DFT results

[r2SCAN+U] monoclinic Ba3Fe4CrO12 in C2: unit cell volume = 653.2 Å³, number of formula units Z = 2, volume per atom = 16.33 Å³
[r2SCAN] orthorhombic ReFe4 in Fmmm: unit cell volume (20 atoms) = 250.6 Å³
[r2SCAN] LaCoPO in P4/nmm: unit cell volume (Z = 2) = 130.8 Å³, volume per atom = 16.35 Å³
[r2SCAN] monoclinic ordered In0.625Al0.375N in C2/m: unit cell volume = 353.1 Å³, number of atoms in the cell = 32
[PW91] cubic perovskite CsPbF3: unit cell volume (5 atoms) = 117.3 Å³, volume per atom = 23.46 Å³
[r2SCAN] SrCu3Al5 in Pnma: unit cell volume = 603.7 Å³, number of formula units Z = 4
[SevenNet-l3i5 (machine-learned potential)] monoclinic SnGeSb3O10 in C2: unit cell volume = 393.4 Å³, number of atoms in the cell = 30, volume per atom = 13.11 Å³
[MACE-MPA-0 (machine-learned potential)] LuAl3C3 in P63/mmc: unit cell volume (Z = 2) = 169.4 Å³, volume per atom = 12.10 Å³
[r2SCAN+rVV10] rhombohedral Sr2RhZn in R3m: unit cell volume (hexagonal axes, 12 atoms) = 382.3 Å³
[PET-OMat-S (machine-learned potential)] tetragonal CrRu5Si4 in P4/mmm (remark: not the ground state): unit cell volume = 127.2 Å³, number of formula units Z = 1
[PBE] trigonal GaSc2N3 in P-3m1: unit cell volume (Z = 1) = 65.35 Å³
[r2SCAN] triclinic Cs2PaNp3O12 in P-1: unit cell volume (Z = 1) = 350.5 Å³
[rVV10] monoclinic CaPbTeBr2 in P2/m: unit cell volume = 342.1 Å³, number of formula units Z = 2
[r2SCAN] PdGa2Al3 in I4cm: unit cell volume = 402.2 Å³, number of formula units Z = 4
[PBEsol] monoclinic In2ZnTe2 in P21/m: unit cell volume (Z = 2) = 278.5 Å³
[r2SCAN] trigonal AlTiN in P3m1: unit cell volume = 148.2 Å³, number of formula units Z = 4, volume per atom = 12.35 Å³
[r2SCAN] hexagonal RhCuH2 in P-6m2: unit cell volume (4 atoms) = 30.80 Å³
[rev-vdW-DF2] hexagonal MoBiI in P-6m2: unit cell volume = 154.3 Å³, number of formula units Z = 2
[r2SCAN+U] beta-MnO2 in P42/mnm: unit cell volume (Z = 2) = 55.44 Å³
[LDA] hexagonal WMoSe4 in P-6m2: unit cell volume = 117.4 Å³, number of formula units Z = 1, volume per atom = 19.57 Å³
[r2SCAN] orthorhombic Ca3Pd4P4 in Immm: unit cell volume = 382.6 Å³, number of atoms in the cell = 22
[r2SCAN] tetragonal Ta2Co in I4/mcm: unit cell volume = 183.6 Å³, number of atoms in the cell = 12
[BKS (force field)] pyrite-type SiO2: unit cell volume (12 atoms) = 85.55 Å³, volume per atom = 7.129 Å³
[r2SCAN] orthorhombic Cs2GeF2Br2Cl2 in Fmmm: unit cell volume (Z = 4) = 1082 Å³, volume per atom = 30.06 Å³
[PET-OMat-S (machine-learned potential)] rhombohedral AuCrSe2 in R3m: unit cell volume (hexagonal axes, Z = 3) = 256.2 Å³
[PBE] Sr2ZrRuO6 in C2/m: unit cell volume (20 atoms) = 268.9 Å³, volume per atom = 13.44 Å³
[PBEsol] rhombohedral Fe4CoIn2 in R-3m: unit cell volume (hexagonal axes, 21 atoms) = 280.6 Å³
[PET-OMat-S (machine-learned potential)] In5NAs4 in I-4m2: unit cell volume (Z = 2) = 527.1 Å³
[r2SCAN+rVV10] triclinic C13H11ClO3S in P-1: unit cell volume (Z = 2) = 600.9 Å³, volume per atom = 10.36 Å³
[PBEsol] orthorhombic Cr2RhPt in Cmmm (remark: not the ground state; doubtful): unit cell volume (Z = 2) = 102.5 Å³
[PBEsol] tetragonal Co2MnAl in P4/mmm: unit cell volume = 44.53 Å³, number of atoms in the cell = 4, volume per atom = 11.13 Å³
[r2SCAN+rVV10] trigonal Rb2Bi2ZrSe6 in P-31m: unit cell volume (Z = 1) = 353.2 Å³, volume per atom = 32.11 Å³